Task: estimate the r²SCAN+rVV10 result for Ge2S3I2 in P-3.
Answer: mean Bader basin volume (Ge) 13.7 Å³, mean Bader basin volume (S) 32.4 Å³ and mean Bader basin volume (I) 48.3 Å³